Computed values

Formula; Space group; Method; Result
Ti2Cu3Si; P63/mmc; r²SCAN; "energy above the convex hull 11 meV/atom; cohesion energy 4.66 eV/atom; electronic DOS g(EF) 0.42 per eV per atom; γ_band 5.94 mJ/(mol K²); mass density 6.56 g/cc"
V₃NiIr₂Ga₂Al; Amm2; r²SCAN; "energy above the convex hull 102 meV/atom; cohesion energy 5.20 eV/atom; electronic DOS g(EF) 0.44 per eV per atom; γ_band 9.36 mJ/(mol K²); mass density 10.35 g/cc; ΔHf (incl. SOC) -0.510 eV/atom"